At the PET-OMat-S+D3(BJ) (machine-learned potential) level, a sheet of Hf2Pt2S3Se5 in Cm (1 layer) shows a cleavage energy of 0.46 J/m^2.

According to HISS, a neutral native La interstitial (La_i) in orthorhombic SrLaAg10 in No. 47 (24-atom cell) has an average DOS within approximately ±0.4 eV of the Fermi level of 0.463 states/eV per atom.

At the DFT-r2SCAN level, hexagonal Pd6In2Sb in No. 189 shows a bulk resistivity times mean free path along the axis where the product is largest of 16.8 ×10⁻¹⁶ Ω m².

At the vdW-DF3-opt2 level, rhombohedral Ta2Pb2CS2 in No. 166 shows an average volume per atom of 20.1 A^3/atom.

According to DFT-r2SCAN, NiAs-type NiBi in P63/mmc has a net magnetization of 0.00 Bohr magnetons per atom.

At the PBE0 level, spinel cadmium ferrite shows a unit-cell edge length a of 8.710 angstrom. In experiments on it, a = 8.73 Å (spinel, 293 K).

According to DFT-r2SCAN, orthorhombic ReOs2 in No. 63 has a crystal density of 22.07 g/cm3, a decomposition energy (negative if stable) of 10 meV per atom, an energy of cohesion of 8.01 eV/atom and a N(EF) of 0.65 per eV per atom.

According to PBEsol+DMFT at 600 K, orthorhombic MnVO4 in No. 63 (double counting: following, bands: pbesol, kelvin: 600) has a magnetic-ion character at the poorer band edge in DMFT, set to 0 if gapless or if a wide band determines the gap of 53 %.